crystal  symmetry  theory  calculated smallest direct band-gap energy E_g,dir [eV]
monoclinic Ag2In2SeS3  C2, No. 5  r²SCAN+rVV10  0.69
cubic sodium strontium silicide (Na10SrSi12)  I-43m, No. 217  r2SCAN  1.25